First-principles data

Calculations on electrons in Zn2SnSiAs4 (I-42m) with r2SCAN + SOC (remark: The undoped crystal's own electrons and holes change the coefficient by 10 μV/K or more up to 10¹⁸ per cm³ at 600 K and up to 10¹⁹ at 900 K, and the second set's often at heavier doping and lower temperature too. Those values hang on the gap, and on giving electrons and holes the same relaxation time. r2SCAN usually makes a gap too narrow. HSE06 gives these bands a gap of 0.69 eV) yield a (PF/τ)_max (300 K) of 4.4 ×10¹⁰ W/(m K² s), a (PF/τ)_max (600 K) of 17 ×10¹⁰ W/(m K² s) and a (PF/τ)_max (900 K) of 38 ×10¹⁰ W/(m K² s).

With DFT-r2SCAN, we obtain for Hf4Pd (I4/mmm) a R at λ = 450 nm of 44 %, a R at λ = 550 nm of 59 %, a R at λ = 633 nm of 56 % and a R at λ = 650 nm of 57 %.

With DFT-r2SCAN, we obtain for brannerite-type copper metavanadate (C2/m) a theoretical rate of change of the minimum vertical gap with the natural logarithm of volume of 0.52 eV, a fractional change in magnetic moment per fractional change in volume of 0.17 and an inverse volume compressibility of 26.5 GPa.

With DFT-r2SCAN, we obtain for Zr3TiRh4 (P4/mmm) an occupation n_4d per Zr atom of 2.9, a barycentre of the filled part of the Zr 4d band referenced to the Fermi energy of -2.73 eV, an occupation n_3d per Ti atom of 2.7, a barycentre of the filled part of the Ti 3d band referenced to the Fermi energy of -2.84 eV, an occupation n_4d per Rh atom of 8.3 and a barycentre of the filled part of the Rh 4d band referenced to the Fermi energy of -3.24 eV.

With DFT-r2SCAN, we obtain for Fe2Pt3Zn (P4/mmm) (remark: metallic, and in good metals electrons carry most of the heat) a ratio of bulk to shear moduli (K/G) of 2.49, a vl of 4.63 km/s, a transverse sound velocity of 2.37 km/s, an average sound velocity of 2.66 km/s, a Debye temperature θD of 328 K and a κL,min of 0.90 W m⁻¹ K⁻¹.

With r2SCAN shifted to the HSE06 gap, we obtain for silver gallium oxide (AgGaO2) (R3m) a theoretical energy difference ΔE (absorption onset minus band gap) of 0.81 eV, a direct absorption onset at α = 10 μm⁻¹ of 3.67 eV, a coefficient of direct absorption for 589 nm light of 0.00 per μm and an ideal solar cell efficiency for a 0.5 μm thick absorber with direct absorption only of 6.3 %.

With DFT-r2SCAN, we obtain for Rb6PbF12 (R-3) a first-neighbor distance r(Pb–F) of 2.08 Å, a shortest F–F bond length of 2.39 Å and a first-neighbor distance r(Rb–F) of 2.73 Å.

With DFT-r2SCAN, we obtain for a (101)-oriented AuAg5 surface (P4/mmm) (11.2 Å slab) a γ_surf of 1.1 J/m2.

Calculations on La3AlC (Pm-3m) with OFR2 yield a density of states within about 0.2 eV of the Fermi energy of 0.714 states/eV per atom.

With r2SCAN+rVV10, we obtain for a (101)-oriented As2TeSe2 surface (C2/m) a γ_surf of 0.2 J/m2.

With DFT-HSE06, we obtain for the (H_i + H_i) complex in 2H-tungsten diselenide a total magnetic moment in charge state +2 of 0 μ_B and a total magnetic moment in charge state 0 of 0 μ_B.

Calculations on Fe2ZrI8 (C2/m) with r2SCAN+U+rVV10 yield a magnetic moment of 0.0 μB per atom.